formula, space group, theory, remark, result
BeLiKF4, P63, DFT (r2SCAN), -, total magnetic moment per formula unit 0.00 μB
CdNi2Gd, Pmma, DFT (r2SCAN), the magnetic order is undecided, magnetic moment 7.13 μB/formula unit
orthorhombic Bi2SiO5, Cmc21, DFT (r2SCAN), -, net magnetic moment per f.u. 0.00 μ_B
La3AsO6, Cmc21, DFT (r2SCAN), -, total spin moment 0.00 μB per formula unit
AlHg3CuO5, P21, r2SCAN+rVV10, -, net moment 0.00 μB/formula unit
Al3RuFe2, P4/mmm, PBEsol+SOC, other calculations of this phase find no net moment, net moment per formula unit 1.55 μB
Ba16Ag8Sc7AlO32, I4/mmm, DFT (r2SCAN), -, total spin moment 0.00 μB/formula unit
Th2SiP6O21, P21/m, PBE0, -, net magnetic moment per f.u. 0.00 μ_B
SnIrCoSc, F-43m, DFT (r2SCAN), -, net magnetic moment 0.00 μB/formula unit
Ni2PtFe2Mn, P4mm, HISS, "not the ground state; doubtful: the cells may be in different spin or electronic states, so their differences needn't come from the stated change", magnetic moment 12.07 μB per formula unit
U2TlCs3Se6, C2/m, r2SCAN+rVV10, -, net moment per formula unit 0.00 μB
Pd5PtFeMn, Pmmm, DFT (PBEsol), doubtful; another spin order may be lower, net moment 8.62 μB/formula unit
PtCs2H6, Fm-3m, DFT (r2SCAN), -, total magnetic moment 0.00 μB per formula unit
CaCo2Ni3, P6/mmm, DFT (r2SCAN), -, total magnetic moment per formula unit 5.56 μB
NiMnP, Pnma, DFT (LDA), other calculations of this phase find no net moment, magnetic moment 2.27 μB per formula unit
CaFe2As2, I4/mmm, DFT (r2SCAN), -, magnetic moment 0.00 μB/formula unit